First-principles data

[r2SCAN+rVV10] CdP2O6 [C2/c, monoclinic]: cell volume V (Z = 4) = 478.4 Å³, volume per atom = 13.29 Å³
[DFT (r2SCAN)] ZnCaSSe [P6_3mc, hexagonal]: cell volume V (8 atoms) = 215.7 Å³
[DFT-PBEsol] YH [P-3m1, trigonal]: cell volume V (4 atoms) = 67.56 Å³
[DFT-PBEsol] vacancy-ordered double perovskite PtCs2Cl6: cell volume V = 1060 Å³, number of formula units Z = 4
[r2SCAN+rVV10] C7H8Br2 [P-1, triclinic]: cell volume V = 801.0 Å³, number of atoms in the cell = 68
[PBE+U] FeHgBO4 [Ccc2, orthorhombic]: cell volume V (Z = 8) = 827.1 Å³, volume per atom = 14.77 Å³
[PET-MAD-S 1.6 (machine-learned potential)] HfScMg [I4mm, tetragonal]: cell volume V = 137.4 Å³, number of formula units Z = 2, volume per atom = 22.89 Å³
[r2SCAN+rVV10] Ti3Hf4Cs2C14Te6Se6 [P3, trigonal]: cell volume V = 803.2 Å³, number of formula units Z = 1
[MACE-MPA-0 (machine-learned potential)] Fe2Sc4Si3Ge [Cm]: cell volume V = 326.4 Å³, number of formula units Z = 2
[PET-OMat-S (machine-learned potential)] ZnO [F-43m, cubic]: cell volume V (Z = 4) = 99.18 Å³, volume per atom = 12.40 Å³
[DFT (r2SCAN)] ScNb4C5 [I4/mmm]: cell volume V = 228.0 Å³, number of formula units Z = 2, volume per atom = 11.40 Å³
[DFT (r2SCAN)] V2GaSn [F-43m]: cell volume V (Z = 4) = 264.5 Å³, volume per atom = 16.53 Å³
[r2SCAN+rVV10] Ge2H4O2SSe [Pc]: cell volume V = 285.9 Å³, number of formula units Z = 2
[PET-OMat-S (machine-learned potential)] CoNbGe [Pnma, orthorhombic]: cell volume V = 171.3 Å³, number of atoms in the cell = 12, volume per atom = 14.28 Å³
[DFT (r2SCAN)] BeNa2F4 [Fddd, orthorhombic]: cell volume V (56 atoms) = 659.7 Å³
[DFT (r2SCAN)] Y2Zn16Ga [R3m]: cell volume V (hexagonal axes, Z = 3) = 885.2 Å³